Simulation summary

[r2SCAN+U] NiSeO4 (nickel selenate) in Cmcm, at 600 kelvin: ω at 50% κ_ph accumulation (100 nm grains) = 93 1/cm, ω at 90% κ_ph accumulation (100 nm grains) = 211 1/cm
[r2SCAN] Na2PtH4 in I4/mmm, at 300 K: ω at 50% κ_ph accumulation (100 nm grains) = 53 1/cm, ω at 90% κ_ph accumulation (100 nm grains) = 152 1/cm
[r2SCAN] Na2SrP4O12 in P4/nbm, at 300 kelvin: ω at 50% κ_ph accumulation (100 nm grains) = 92 1/cm, ω at 90% κ_ph accumulation (100 nm grains) = 502 1/cm
[r2SCAN+rVV10] K4ZnP2 in R-3m, at 300 kelvin: ω at 50% κ_ph accumulation (100 nm grains) = 45 1/cm, ω at 90% κ_ph accumulation (100 nm grains) = 103 1/cm
[r2SCAN] SnTaO3 in C2, at 600 kelvin: ω at 50% κ_ph accumulation (100 nm grains) = 52 1/cm, ω at 90% κ_ph accumulation (100 nm grains) = 244 1/cm
[r2SCAN] Sr2Sn3O8 in P63mc, at 600 kelvin: ω at 50% κ_ph accumulation (100 nm grains) = 57 1/cm, ω at 90% κ_ph accumulation (100 nm grains) = 232 1/cm
[r2SCAN+rVV10] Mg3Ga2Se6 in R3, at 600 kelvin: ω at 50% κ_ph accumulation (100 nm grains) = 40 1/cm, ω at 90% κ_ph accumulation (100 nm grains) = 104 1/cm
[r2SCAN+rVV10] Sr2BiAlSe5 in Cmc21, at 300 K: ω at 50% κ_ph accumulation (100 nm grains) = 43 1/cm, ω at 90% κ_ph accumulation (100 nm grains) = 140 1/cm
[r2SCAN] Sr3YRhO6 in R-3c, at 300 kelvin: ω at 50% κ_ph accumulation (100 nm grains) = 89 1/cm, ω at 90% κ_ph accumulation (100 nm grains) = 221 1/cm
[r2SCAN+rVV10] BaGa2As2 in P21/c, at 600 kelvin: ω at 50% κ_ph accumulation (100 nm grains) = 39 1/cm, ω at 90% κ_ph accumulation (100 nm grains) = 88 1/cm
[r2SCAN+U] Dy2Co(SO4)2(TeO3)2 in P-1, at 300 K: ω at 50% κ_ph accumulation (100 nm grains) = 47 1/cm
[r2SCAN+rVV10] BaCaS2 in R-3m, at 600 kelvin: ω at 50% κ_ph accumulation (100 nm grains) = 67 1/cm, ω at 90% κ_ph accumulation (100 nm grains) = 173 1/cm